Computed values

We ran r2SCAN+rVV10 on a-Al0.53Ba0.47O1.27 (remark: a learned potential made the glass) and found that its vibrational entropy at 300 K is 2.68 k_B per atom and its zero-point energy is 69.3 meV/atom.
We ran r2SCAN on La4NS3 (No. 65) and found that its energy above hull is 35 meV/atom, its cohesive energy is 5.85 eV/atom, its states at Fermi level is 0.43 per eV per atom, its unenhanced Sommerfeld coefficient is 8.16 mJ/(mol K²) and its density is 5.80 g/cm³.
When Rh5Si2B (Pbam) is calculated with r2SCAN, the energy above hull is 48 meV/atom, the cohesive energy is 5.96 eV/atom, the states at Fermi level is 0.38 per eV per atom, the unenhanced Sommerfeld coefficient is 7.20 mJ/(mol K²) and the density is 9.64 g/cm³.
When Ti4V2Ga3C3 (C2/c) is calculated with r2SCAN, the energy above hull is 0.0 meV/atom, the cohesive energy is 5.73 eV/atom, the states at Fermi level is 0.44 per eV per atom, the unenhanced Sommerfeld coefficient is 12.6 mJ/(mol K²) and the density is 5.78 g/cm³.
We ran r2SCAN on Li2Ba2US5 (No. 12) and found that its isochoric heat capacity (50 K) is 67 J/(mol K), its isochoric heat capacity (100 K) is 140 J/(mol K), its isochoric heat capacity (200 K) is 206 J/(mol K), its isochoric heat capacity (298 K) is 227 J/(mol K), its isochoric heat capacity (600 K) is 244 J/(mol K) and its isochoric heat capacity (1000 K) is 247 J/(mol K).
We ran r2SCAN on SrFeHf2N4 (No. 63) and found that its energy above hull is 19 meV/atom, its cohesive energy is 6.18 eV/atom, its states at Fermi level is 0.23 per eV per atom, its unenhanced Sommerfeld coefficient is 4.24 mJ/(mol K²), its density is 9.03 g/cm³ and its formation energy with spin-orbit coupling is -1.388 eV/atom.
When FrCo5Se8 (No. 12) is calculated with r2SCAN, the energy above hull is 35 meV/atom, the states at Fermi level is 0.08 per eV per atom, the unenhanced Sommerfeld coefficient is 2.8 mJ/(mol K²), the density is 6.97 g/cm³ and the formation energy with spin-orbit coupling is -0.424 eV/atom.
When Pt7AuBi2Sb2 (No. 139) is calculated with r2SCAN, the energy above hull is 48 meV/atom, the cohesive energy is 4.62 eV/atom, the states at Fermi level is 0.54 per eV per atom, the unenhanced Sommerfeld coefficient is 15.1 mJ/(mol K²), the density is 14.59 g/cm³ and the formation energy with spin-orbit coupling is -0.168 eV/atom.
We ran r2SCAN+rVV10 on amorphous Si77B18H5 at 2.435 g/cm³ (remark: a learned potential made the glass) and found that its vibrational entropy at 300 K is 2.19 k_B per atom and its zero-point energy is 74.7 meV/atom.
We ran a learned potential, harmonic, on a structure that the potential relaxed and DFT didn't on Na4LiAgAl2F12 (No. 146) and found that its ratio of the lowest phonon gap's upper edge to its lower (1 if there is no gap) by a learned potential is 1.17, its zero-point energy by a learned potential is 53.7 meV per atom and its vibrational entropy at 298 K by a learned potential is 484 J/(mol K).
We ran r2SCAN on SrAu6Sn2 (No. 123) and found that its energy above hull is 83 meV/atom, its cohesive energy is 3.49 eV/atom, its states at Fermi level is 0.27 per eV per atom, its unenhanced Sommerfeld coefficient is 5.67 mJ/(mol K²), its density is 12.6 g/cm³ and its formation energy with spin-orbit coupling is -0.280 eV/atom.
When Ba2Rh (No. 12) is calculated with r2SCAN+rVV10, the energy above hull is 19 meV/atom, the cohesive energy is 3.60 eV/atom, the states at Fermi level is 0.66 per eV per atom, the unenhanced Sommerfeld coefficient is 4.68 mJ/(mol K²) and the density is 5.43 g/cm³.
We ran r2SCAN on Cu4InGa (C2/m) and found that its energy above hull is 85 meV/atom, its cohesive energy is 3.47 eV/atom, its states at Fermi level is 0.28 per eV per atom, its unenhanced Sommerfeld coefficient is 3.96 mJ/(mol K²) and its density is 8.51 g/cm³.
Measurements on NbC (Fm-3m) find a Sommerfeld coefficient of 2.84 mJ/(mol K²) (nearly stoichiometric, composition closest to 1:1). When rocksalt NbC is calculated with PBEsol+DMFT, the electronic heat capacity coefficient γ is 1.824 mJ/(mol K²).
We ran r2SCAN on NbFe6P4 (P-6m2) and found that its energy above hull is 71 meV/atom, its cohesive energy is 4.76 eV/atom, its states at Fermi level is 0.25 per eV per atom, its unenhanced Sommerfeld coefficient is 6.6 mJ/(mol K²) and its density is 7.10 g/cm³.
When CoPd2 (No. 71) is calculated with r2SCAN, the isochoric heat capacity (50 K) is 21.3 J/(mol K), the isochoric heat capacity (100 K) is 49.8 J/(mol K), the isochoric heat capacity (200 K) is 66.9 J/(mol K), the isochoric heat capacity (298 K) is 71.1 J/(mol K), the isochoric heat capacity (600 K) is 73.8 J/(mol K) and the isochoric heat capacity (1000 K) is 74.4 J/(mol K).